DFT results

Crystal & Symmetry & System & Functional & Remark & Result \\
\hline
SSe$_{2}$TeZn$_{4}$ & I-42m, #121 & electrons in the conduction band & r²SCAN+SOC & - & Seebeck coefficient (1e+18 cm⁻³ doping, 600 K) -333 μV K⁻¹; Seebeck coefficient (1e+19 cm⁻³ doping, 600 K) -153 μV K⁻¹; Seebeck coefficient (1e+20 cm⁻³ doping, 600 K) -47 μV K⁻¹ \\
NiP & Pbca, #61 & electrons in the conduction band & r²SCAN+SOC & The undoped crystal's own electrons and holes change the coefficient by 10 μV/K or more up to 10²¹ per cm³ at 300 K, up to 10²¹ at 600 K and up to 10²¹ at 900 K, and the second set's often at heavier doping and lower temperature too. Those values hang on the overlap, and on giving electrons and holes the same relaxation time. r2SCAN can close a real gap. HSE06 gives these bands no gap & Seebeck coefficient (1e+18 cm⁻³ doping, 600 K) -9 μV K⁻¹; Seebeck coefficient (1e+19 cm⁻³ doping, 600 K) -9 μV K⁻¹; Seebeck coefficient (1e+20 cm⁻³ doping, 600 K) -9 μV K⁻¹; Seebeck coefficient (1e+21 cm⁻³ doping, 600 K) -15 μV K⁻¹ \\
Na$_{2}$PtS$_{2}$ & Cmc2$_{1}$, #36 & valence-band holes & r²SCAN+SOC & The undoped crystal's own electrons and holes change the coefficient by 10 μV/K or more up to 10¹⁸ per cm³ at 900 K, and the second set's often at heavier doping and lower temperature too. Those values hang on the gap, and on giving electrons and holes the same relaxation time. r2SCAN usually makes a gap too narrow. HSE06 gives these bands a gap of 2.26 eV & Seebeck coefficient (1e+18 cm⁻³ doping, 600 K) 802 μV K⁻¹; Seebeck coefficient (1e+19 cm⁻³ doping, 600 K) 604 μV K⁻¹; Seebeck coefficient (1e+20 cm⁻³ doping, 600 K) 406 μV K⁻¹; Seebeck coefficient (1e+21 cm⁻³ doping, 600 K) 209 μV K⁻¹ \\
B$_{2}$CaO$_{13}$S$_{3}$ & P2$_{1}$/m, #11 & valence-band holes & r²SCAN+SOC & The holes are so heavy that they may hop rather than move in bands, which the calculation assumes & Seebeck coefficient (1e+18 cm⁻³ doping, 600 K) 815 μV K⁻¹; Seebeck coefficient (1e+19 cm⁻³ doping, 600 K) 616 μV K⁻¹; Seebeck coefficient (1e+20 cm⁻³ doping, 600 K) 418 μV K⁻¹; Seebeck coefficient (1e+21 cm⁻³ doping, 600 K) 222 μV K⁻¹ \\
LiO$_{3}$Ta & P-1, #2 & electrons in the conduction band & r²SCAN+SOC & The electrons are so heavy that they may hop rather than move in bands, which the calculation assumes & Seebeck coefficient (1e+18 cm⁻³ doping, 600 K) -832 μV K⁻¹; Seebeck coefficient (1e+19 cm⁻³ doping, 600 K) -634 μV K⁻¹; Seebeck coefficient (1e+20 cm⁻³ doping, 600 K) -436 μV K⁻¹; Seebeck coefficient (1e+21 cm⁻³ doping, 600 K) -235 μV K⁻¹ \\
Ca$_{3}$Li$_{4}$N$_{6}$Si$_{2}$ & C2/m, #12 & valence-band holes & HSE06+SOC & - & Seebeck coefficient (1e+18 cm⁻³ doping, 600 K) 667 μV K⁻¹; Seebeck coefficient (1e+19 cm⁻³ doping, 600 K) 469 μV K⁻¹; Seebeck coefficient (1e+20 cm⁻³ doping, 600 K) 274 μV K⁻¹; Seebeck coefficient (1e+21 cm⁻³ doping, 600 K) 97 μV K⁻¹ \\
Al$_{2}$MoO$_{6}$ & P4$_{2}$/mnm, #136 & valence-band holes & r²SCAN+SOC & The undoped crystal's own electrons and holes change the coefficient by 10 μV/K or more up to 10¹⁸ per cm³ at 900 K, and the second set's often at heavier doping and lower temperature too. Those values hang on the gap, and on giving electrons and holes the same relaxation time. r2SCAN usually makes a gap too narrow. HSE06 gives these bands a gap of 2.21 eV & Seebeck coefficient (1e+18 cm⁻³ doping, 600 K) 653 μV K⁻¹; Seebeck coefficient (1e+19 cm⁻³ doping, 600 K) 455 μV K⁻¹; Seebeck coefficient (1e+20 cm⁻³ doping, 600 K) 260 μV K⁻¹; Seebeck coefficient (1e+21 cm⁻³ doping, 600 K) 94 μV K⁻¹ \\
half-Heusler GeIrNb & - & valence-band holes & r²SCAN+SOC & The undoped crystal's own electrons and holes change the coefficient by 10 μV/K or more up to 10¹⁹ per cm³ at 900 K, and the second set's often at heavier doping and lower temperature too. Those values hang on the gap, and on giving electrons and holes the same relaxation time. HSE06 gives these bands a gap of 1.27 eV & Seebeck coefficient (1e+18 cm⁻³ doping, 600 K) 736 μV K⁻¹; Seebeck coefficient (1e+19 cm⁻³ doping, 600 K) 546 μV K⁻¹; Seebeck coefficient (1e+20 cm⁻³ doping, 600 K) 351 μV K⁻¹; Seebeck coefficient (1e+21 cm⁻³ doping, 600 K) 177 μV K⁻¹ \\
In$_{4}$S$_{8}$Sn & R3m, #160 & electrons in the conduction band & HSE06+SOC & - & Seebeck coefficient (1e+18 cm⁻³ doping, 600 K) -350 μV K⁻¹; Seebeck coefficient (1e+19 cm⁻³ doping, 600 K) -168 μV K⁻¹; Seebeck coefficient (1e+20 cm⁻³ doping, 600 K) -53 μV K⁻¹ \\
CdZn2Se3 & Cc & holes & HSE06+SOC & - & Seebeck coefficient (1e+18 cm⁻³ doping, 600 K) 600 μV K⁻¹; Seebeck coefficient (1e+19 cm⁻³ doping, 600 K) 403 μV K⁻¹; Seebeck coefficient (1e+20 cm⁻³ doping, 600 K) 217 μV K⁻¹; Seebeck coefficient (1e+21 cm⁻³ doping, 600 K) 86 μV K⁻¹ \\
CdCu$_{2}$Se$_{3}$SnTe & Cm, #8 & valence-band holes & r²SCAN+SOC & The undoped crystal's own electrons and holes change the coefficient by 10 μV/K or more up to 10¹⁹ per cm³ at 300 K, up to 10²⁰ at 600 K and up to 10²⁰ at 900 K, and the second set's often at heavier doping and lower temperature too. Those values, of which some even have their sign reversed, hang on the gap, and on giving electrons and holes the same relaxation time. r2SCAN usually makes a gap too narrow. HSE06 gives these bands a gap of 0.53 eV & Seebeck coefficient (1e+18 cm⁻³ doping, 600 K) -68 μV K⁻¹; Seebeck coefficient (1e+19 cm⁻³ doping, 600 K) 29 μV K⁻¹; Seebeck coefficient (1e+20 cm⁻³ doping, 600 K) 207 μV K⁻¹; Seebeck coefficient (1e+21 cm⁻³ doping, 600 K) 105 μV K⁻¹ \\
Bi$_{6}$O$_{12}$Te & R-3, #148 & electrons in the conduction band & HSE06+SOC & - & Seebeck coefficient (1e+18 cm⁻³ doping, 600 K) -686 μV K⁻¹; Seebeck coefficient (1e+19 cm⁻³ doping, 600 K) -488 μV K⁻¹; Seebeck coefficient (1e+20 cm⁻³ doping, 600 K) -289 μV K⁻¹; Seebeck coefficient (1e+21 cm⁻³ doping, 600 K) -96 μV K⁻¹ \\
BNbO$_{4}$ & I4$_{1}$/amd, #141 & valence-band holes & r²SCAN+SOC & - & Seebeck coefficient (1e+18 cm⁻³ doping, 600 K) 718 μV K⁻¹; Seebeck coefficient (1e+19 cm⁻³ doping, 600 K) 519 μV K⁻¹; Seebeck coefficient (1e+20 cm⁻³ doping, 600 K) 322 μV K⁻¹; Seebeck coefficient (1e+21 cm⁻³ doping, 600 K) 141 μV K⁻¹ \\
MgHg2Te3 & Cc & electrons & r²SCAN+SOC & The undoped crystal's own electrons and holes change the coefficient by 10 μV/K or more up to 10¹⁸ per cm³ at 900 K, and the second set's often at heavier doping and lower temperature too. Those values hang on the gap, and on giving electrons and holes the same relaxation time. r2SCAN usually makes a gap too narrow. HSE06 gives these bands a gap of 0.77 eV & Seebeck coefficient (1e+18 cm⁻³ doping, 600 K) -246 μV K⁻¹; Seebeck coefficient (1e+19 cm⁻³ doping, 600 K) -102 μV K⁻¹ \\
Al2Se2S & Imm2 & electrons & HSE06+SOC & - & Seebeck coefficient (1e+18 cm⁻³ doping, 600 K) -525 μV K⁻¹; Seebeck coefficient (1e+19 cm⁻³ doping, 600 K) -333 μV K⁻¹; Seebeck coefficient (1e+20 cm⁻³ doping, 600 K) -171 μV K⁻¹; Seebeck coefficient (1e+21 cm⁻³ doping, 600 K) -61 μV K⁻¹ \\
TlAgS & Pnma & holes & r²SCAN+SOC & The undoped crystal's own electrons and holes change the coefficient by 10 μV/K or more up to 10¹⁸ per cm³ at 600 K and up to 10¹⁹ at 900 K, and the second set's often at heavier doping and lower temperature too. Those values, of which some even have their sign reversed, hang on the gap, and on giving electrons and holes the same relaxation time. r2SCAN usually makes a gap too narrow. HSE06 gives these bands a gap of 0.98 eV & Seebeck coefficient (1e+18 cm⁻³ doping, 600 K) 493 μV K⁻¹; Seebeck coefficient (1e+19 cm⁻³ doping, 600 K) 406 μV K⁻¹; Seebeck coefficient (1e+20 cm⁻³ doping, 600 K) 222 μV K⁻¹; Seebeck coefficient (1e+21 cm⁻³ doping, 600 K) 91 μV K⁻¹ \\
AgBiZnO4 & Imma & holes & HSE06+SOC & - & Seebeck coefficient (1e+18 cm⁻³ doping, 600 K) -256 μV K⁻¹; Seebeck coefficient (1e+19 cm⁻³ doping, 600 K) -122 μV K⁻¹; Seebeck coefficient (1e+20 cm⁻³ doping, 600 K) 394 μV K⁻¹; Seebeck coefficient (1e+21 cm⁻³ doping, 600 K) 233 μV K⁻¹ \\
CdSnSb2 & I-42d & electrons & r²SCAN+SOC & The undoped crystal's own electrons and holes change the coefficient by 10 μV/K or more up to 10¹⁸ per cm³ at 300 K, up to 10¹⁹ at 600 K and up to 10¹⁹ at 900 K, and the second set's often at heavier doping and lower temperature too. Those values hang on the gap, and on giving electrons and holes the same relaxation time. r2SCAN usually makes a gap too narrow & Seebeck coefficient (1e+18 cm⁻³ doping, 600 K) -108 μV K⁻¹; Seebeck coefficient (1e+19 cm⁻³ doping, 600 K) -173 μV K⁻¹; Seebeck coefficient (1e+20 cm⁻³ doping, 600 K) -144 μV K⁻¹ \\
wolframite-type MgMoO4 & P2/c & electrons & r²SCAN+SOC & - & Seebeck coefficient (1e+18 cm⁻³ doping, 600 K) -706 μV K⁻¹; Seebeck coefficient (1e+19 cm⁻³ doping, 600 K) -508 μV K⁻¹; Seebeck coefficient (1e+20 cm⁻³ doping, 600 K) -313 μV K⁻¹; Seebeck coefficient (1e+21 cm⁻³ doping, 600 K) -145 μV K⁻¹ \\
tetragonal MoO$_{6}$Sr$_{2}$Zn & - & electrons in the conduction band & r²SCAN+SOC & - & Seebeck coefficient (1e+18 cm⁻³ doping, 600 K) -763 μV K⁻¹; Seebeck coefficient (1e+19 cm⁻³ doping, 600 K) -565 μV K⁻¹; Seebeck coefficient (1e+20 cm⁻³ doping, 600 K) -368 μV K⁻¹; Seebeck coefficient (1e+21 cm⁻³ doping, 600 K) -183 μV K⁻¹ \\
SSe$_{4}$Sr$_{5}$ & I4/mmm, #139 & valence-band holes & HSE06+SOC & - & Seebeck coefficient (1e+18 cm⁻³ doping, 600 K) 581 μV K⁻¹; Seebeck coefficient (1e+19 cm⁻³ doping, 600 K) 384 μV K⁻¹; Seebeck coefficient (1e+20 cm⁻³ doping, 600 K) 197 μV K⁻¹; Seebeck coefficient (1e+21 cm⁻³ doping, 600 K) 72 μV K⁻¹ \\
HfS$_{5}$SeZr & Pm, #6 & electrons in the conduction band & r²SCAN+SOC & The undoped crystal's own electrons and holes change the coefficient by 10 μV/K or more up to 10¹⁸ per cm³ at 900 K, and the second set's often at heavier doping and lower temperature too. Those values hang on the gap, and on giving electrons and holes the same relaxation time. r2SCAN usually makes a gap too narrow. HSE06 gives these bands a gap of 1.76 eV & Seebeck coefficient (1e+18 cm⁻³ doping, 600 K) -660 μV K⁻¹; Seebeck coefficient (1e+19 cm⁻³ doping, 600 K) -462 μV K⁻¹; Seebeck coefficient (1e+20 cm⁻³ doping, 600 K) -267 μV K⁻¹; Seebeck coefficient (1e+21 cm⁻³ doping, 600 K) -94 μV K⁻¹ \\